Simulation summary

r2SCAN meta-GGA predicts that the 99Ru Mössbauer spectrum of Mg2Ru12P7 (space group P-6) has a mean isomer shift against Ru metal of -0.49 mm/s. r2SCAN meta-GGA gives the 99Ru Mössbauer spectrum of CaRu6As4 (space group P-6m2) a mean isomer shift against Ru metal of -0.57 mm/s. r2SCAN meta-GGA predicts that the 99Ru Mössbauer spectrum of V5Ru3 (space group Cmmm) has a mean isomer shift against Ru metal of 0.16 mm/s. r2SCAN meta-GGA predicts that the 99Ru Mössbauer spectrum of Nb2Ru3Si2 (space group R3m) has a mean isomer shift against Ru metal of -0.23 mm/s.